First-principles data

| Crystal | Symmetry | Case | Functional | Result |
|---|---|---|---|---|
| MnCo2Pd9 | P4/mmm | on the lattice of MnCo2Ni9 | HSE06 | density of states within about 0.4 eV of the Fermi level 0.391 states/eV per atom; spin polarisation near the Fermi level -41.76 %; largest spin moment on one atom 4.056 μB |
| M-YNbO4 | - | - | r2SCAN | mean phonon frequency (Y) 185 cm-1; mean phonon frequency (Nb) 264 cm-1; mean phonon frequency (O) 440 cm-1 |